Computed values

Formula	Symmetry	experimental value	Functional	Remark	Result
MoFeRh2	I4/mmm	-	DFT (r2SCAN)	-	energy above the convex hull 62 meV per atom; cohesive energy of the solid 5.45 eV per atom; density of states at the Fermi energy 0.65 per eV per atom; Sommerfeld constant without mass enhancement 6.16 mJ/(mol K²); density 10.77 g/cm³
tetragonal Y12Fe3In2	#139	-	DFT (r2SCAN)	-	energy above the convex hull 37 meV per atom; cohesive energy of the solid 4.16 eV per atom; density of states at the Fermi energy 0.44 per eV per atom; Sommerfeld constant without mass enhancement 17.5 mJ/(mol K²); density 5.18 g/cm³
monoclinic Y8CuAl2	#12	-	DFT (r2SCAN)	-	energy above the convex hull 54 meV per atom; cohesive energy of the solid 4.18 eV per atom; density of states at the Fermi energy 0.86 per eV per atom; Sommerfeld constant without mass enhancement 22.2 mJ/(mol K²); density 4.54 g/cm³
χ-phase Hf5Re24	-	-	DFT (r2SCAN)	-	energy above the convex hull 0.0 meV per atom; cohesive energy of the solid 7.63 eV per atom; density of states at the Fermi energy 0.78 per eV per atom; Sommerfeld constant without mass enhancement 53.4 mJ/(mol K²); density 19.42 g/cm³; SOC-corrected formation energy -0.288 eV per atom
orthorhombic NiIr3	#44	-	DFT (r2SCAN)	-	energy above the convex hull 50 meV per atom; cohesive energy of the solid 6.47 eV per atom; density of states at the Fermi energy 0.86 per eV per atom; Sommerfeld constant without mass enhancement 8.12 mJ/(mol K²); density 19.47 g/cm³; SOC-corrected formation energy 0.033 eV per atom
tetragonal La2Ni4RhSi3	#115	-	DFT (r2SCAN)	-	energy above the convex hull 126 meV per atom; cohesive energy of the solid 5.24 eV per atom; density of states at the Fermi energy 0.81 per eV per atom; Sommerfeld constant without mass enhancement 19.2 mJ/(mol K²); density 7.16 g/cm³
hexagonal Ca3PtGa3Ge2	#189	-	DFT (r2SCAN)	-	energy above the convex hull 0.0 meV per atom; cohesive energy of the solid 3.89 eV per atom; density of states at the Fermi energy 0.26 per eV per atom; Sommerfeld constant without mass enhancement 5.49 mJ/(mol K²); density 6.14 g/cm³; SOC-corrected formation energy -0.753 eV per atom
hexagonal plutonium disilicide (PuSi2)	#191	density 9.18 g/cm³ (β, pycnometric)	DFT (r2SCAN)	-	energy above the convex hull 0.0 meV per atom; cohesive energy of the solid 4.80 eV per atom; density of states at the Fermi energy 0.42 per eV per atom; Sommerfeld constant without mass enhancement 3.00 mJ/(mol K²); density 8.85 g/cm³; SOC-corrected formation energy -0.609 eV per atom
orthorhombic TiNiZn	#63	-	DFT (r2SCAN)	-	energy above the convex hull 0.0 meV per atom; cohesive energy of the solid 3.99 eV per atom; density of states at the Fermi energy 0.48 per eV per atom; Sommerfeld constant without mass enhancement 3.42 mJ/(mol K²); density 7.12 g/cm³
V2Rh5Ga	Pbam	-	DFT (r2SCAN)	-	energy above the convex hull 17 meV per atom; cohesive energy of the solid 5.43 eV per atom; density of states at the Fermi energy 0.80 per eV per atom; Sommerfeld constant without mass enhancement 15.12 mJ/(mol K²); density 10.51 g/cm³
Ta7Nb2Rh2	P-1	-	DFT (r2SCAN)	-	energy above the convex hull 80 meV per atom; cohesive energy of the solid 7.42 eV per atom; density of states at the Fermi energy 0.75 per eV per atom; Sommerfeld constant without mass enhancement 19.5 mJ/(mol K²); density 14.61 g/cm³; SOC-corrected formation energy -0.200 eV per atom
orthorhombic Ba3Pt4As4	#71	-	DFT (r2SCAN)	-	energy above the convex hull 56 meV per atom; cohesive energy of the solid 4.66 eV per atom; density of states at the Fermi energy 0.36 per eV per atom; Sommerfeld constant without mass enhancement 9.2 mJ/(mol K²); density 9.42 g/cm³; SOC-corrected formation energy -0.966 eV per atom
beta-Au2Al	-	Au2Al (γ): formation enthalpy -104.7 kJ/mol	DFT (r2SCAN)	-	energy above the convex hull 9 meV per atom; cohesive energy of the solid 3.79 eV per atom; density of states at the Fermi energy 0.24 per eV per atom; Sommerfeld constant without mass enhancement 1.74 mJ/(mol K²); density 14.19 g/cm³; SOC-corrected formation energy -0.335 eV per atom
Sm2Co15Ga2	R-3m	-	DFT (r2SCAN)	-	energy above the convex hull 83 meV per atom; density of states at the Fermi energy 0.65 per eV per atom; Sommerfeld constant without mass enhancement 29.3 mJ/(mol K²); density 8.87 g/cm³; total mag. moment w/o 4f contribution 23.81 μB per formula unit
orthorhombic Sc3CAs	#63	-	DFT (r2SCAN)	-	energy above the convex hull 0.0 meV per atom; cohesive energy of the solid 5.54 eV per atom; density of states at the Fermi energy 0.52 per eV per atom; Sommerfeld constant without mass enhancement 6.15 mJ/(mol K²); density 4.25 g/cm³
tetragonal Sr2RuRhGe2	#115	-	DFT (r2SCAN)	-	energy above the convex hull 3 meV per atom; cohesive energy of the solid 4.50 eV per atom; density of states at the Fermi energy 0.55 per eV per atom; Sommerfeld constant without mass enhancement 7.80 mJ/(mol K²); density 6.28 g/cm³
orthorhombic Sc2ZrNi3	#65	-	DFT (r2SCAN)	-	energy above the convex hull 37 meV per atom; cohesive energy of the solid 5.04 eV per atom; density of states at the Fermi energy 0.75 per eV per atom; Sommerfeld constant without mass enhancement 10.62 mJ/(mol K²); density 6.21 g/cm³
orthorhombic Ba3InGa	#63	-	r²SCAN+rVV10	-	energy above the convex hull 78 meV per atom; cohesive energy of the solid 2.86 eV per atom; density of states at the Fermi energy 0.42 per eV per atom; Sommerfeld constant without mass enhancement 4.95 mJ/(mol K²); density 4.76 g/cm³
tetragonal ScHfN2	#123	-	DFT (r2SCAN)	-	energy above the convex hull 0.0 meV per atom; cohesive energy of the solid 7.10 eV per atom; density of states at the Fermi energy 0.21 per eV per atom; Sommerfeld constant without mass enhancement 1.96 mJ/(mol K²); density 9.14 g/cm³; SOC-corrected formation energy -2.110 eV per atom
trigonal Zr2Pd3In	#164	-	DFT (r2SCAN)	-	energy above the convex hull 62 meV per atom; cohesive energy of the solid 5.04 eV per atom; density of states at the Fermi energy 0.62 per eV per atom; Sommerfeld constant without mass enhancement 8.76 mJ/(mol K²); density 9.33 g/cm³
ScHf2InC	P4/mmm	-	DFT (r2SCAN)	-	energy above the convex hull 62 meV per atom; cohesive energy of the solid 6.00 eV per atom; density of states at the Fermi energy 0.43 per eV per atom; Sommerfeld constant without mass enhancement 5.05 mJ/(mol K²); density 9.59 g/cm³; SOC-corrected formation energy -0.648 eV per atom
MoRh4Zn3	P4/mmm	-	DFT (r2SCAN)	-	energy above the convex hull 16 meV per atom; cohesive energy of the solid 4.37 eV per atom; density of states at the Fermi energy 0.35 per eV per atom; Sommerfeld constant without mass enhancement 6.64 mJ/(mol K²); density 10.67 g/cm³
tetragonal La2Pd4InP3	#115	-	DFT (r2SCAN)	-	energy above the convex hull 118 meV per atom; cohesive energy of the solid 4.68 eV per atom; density of states at the Fermi energy 0.30 per eV per atom; Sommerfeld constant without mass enhancement 7.0 mJ/(mol K²); density 7.97 g/cm³
hexagonal vanadium monoarsenide (VAs)	#187	VAs (Pnma): density 6.28 g/cm³	DFT (r2SCAN)	-	energy above the convex hull 147 meV per atom; cohesive energy of the solid 4.28 eV per atom; density of states at the Fermi energy 0.30 per eV per atom; Sommerfeld constant without mass enhancement 1.42 mJ/(mol K²); density 6.97 g/cm³
CaRhGe3	I4mm	-	DFT (r2SCAN)	-	energy above the convex hull 37 meV per atom; cohesive energy of the solid 4.40 eV per atom; density of states at the Fermi energy 0.33 per eV per atom; Sommerfeld constant without mass enhancement 3.85 mJ/(mol K²); density 6.21 g/cm³
orthorhombic Sc2Pd3Si4	#64	-	DFT (r2SCAN)	-	energy above the convex hull 72 meV per atom; cohesive energy of the solid 5.09 eV per atom; density of states at the Fermi energy 0.42 per eV per atom; Sommerfeld constant without mass enhancement 8.82 mJ/(mol K²); density 6.20 g/cm³
monoclinic Sc4CoZn	#15	-	DFT (r2SCAN)	-	energy above the convex hull 59 meV per atom; cohesive energy of the solid 3.91 eV per atom; density of states at the Fermi energy 0.72 per eV per atom; Sommerfeld constant without mass enhancement 10.14 mJ/(mol K²); density 4.15 g/cm³
tetragonal HoFe2B2	#139	-	DFT (r2SCAN)	-	energy above the convex hull 48 meV per atom; density of states at the Fermi energy 0.29 per eV per atom; Sommerfeld constant without mass enhancement 3.40 mJ/(mol K²); density 8.57 g/cm³; total mag. moment w/o 4f contribution 3.12 μB per formula unit
hexagonal ErPt2Sn	#194	-	DFT (r2SCAN)	4f levels left out	energy above the convex hull 0.0 meV per atom; density of states at the Fermi energy 0.42 per eV per atom; Sommerfeld constant without mass enhancement 4.00 mJ/(mol K²); density 14.18 g/cm³; SOC-corrected formation energy -1.079 eV per atom
orthorhombic Sr2RhSi3	#69	-	DFT (r2SCAN)	-	energy above the convex hull 55 meV per atom; cohesive energy of the solid 4.48 eV per atom; density of states at the Fermi energy 0.50 per eV per atom; Sommerfeld constant without mass enhancement 7.14 mJ/(mol K²); density 4.35 g/cm³
monoclinic Ac5Sn2O12	#12	-	DFT (r2SCAN)	-	energy above the convex hull 37 meV per atom; cohesive energy of the solid 6.06 eV per atom; density of states at the Fermi energy 0.54 per eV per atom; Sommerfeld constant without mass enhancement 24.3 mJ/(mol K²); density 7.93 g/cm³; SOC-corrected formation energy -2.997 eV per atom
orthorhombic SrNbO3	#74	-	DFT (r2SCAN)	-	energy above the convex hull 1 meV per atom; cohesive energy of the solid 6.44 eV per atom; density of states at the Fermi energy 0.25 per eV per atom; Sommerfeld constant without mass enhancement 2.90 mJ/(mol K²); density 5.79 g/cm³